{"formula": "Ga11Se16", "sg": "P-4m2", "xc": "r2SCAN meta-GGA", "smallest principal plasma frequency ħω_p [eV]": 2.05, "plasma frequency anisotropy ωp,mid/ωp,max along the principal axes": 1, "flat-surface solar absorptance [%]": 71, "visible light transmittance of a film 10 nm thick [%]": 62, "−ε1/ε2 at 633 nm": 0.00, "reflectance R at λ = 633 nm [%]": 28}